DFT results

Calculations on Cu1 F6 Ga1 [R-3, rhombohedral] with r²SCAN+U (remark: without scattering by spins) yield a lattice thermal conductivity along a at 300 K by the Boltzmann equation in r2SCAN+U of 12.07 W/(m K), a lattice thermal conductivity along b at 300 K by the Boltzmann equation in r2SCAN+U of 12.07 W/(m K), a lattice thermal conductivity along c at 300 K by the Boltzmann equation in r2SCAN+U of 17.74 W/(m K), a lattice thermal conductivity in its best direction at 300 K by the Boltzmann equation in r2SCAN+U of 17.74 W/(m K) and a mean lattice thermal conductivity with one isotope of each element at 300 K by the Boltzmann equation in r2SCAN+U of 14.01 W/(m K).
With r²SCAN+U, we obtain for Ni1 O5 Ti2 [C2/c, monoclinic] (remark: without scattering by spins) a lattice thermal conductivity along a at 300 K by the Boltzmann equation in r2SCAN+U of 8.26 W/(m K), a lattice thermal conductivity along b at 300 K by the Boltzmann equation in r2SCAN+U of 8.35 W/(m K), a lattice thermal conductivity along c at 300 K by the Boltzmann equation in r2SCAN+U of 9.47 W/(m K), a lattice thermal conductivity in its best direction at 300 K by the Boltzmann equation in r2SCAN+U of 9.47 W/(m K) and a mean lattice thermal conductivity with one isotope of each element at 300 K by the Boltzmann equation in r2SCAN+U of 8.71 W/(m K).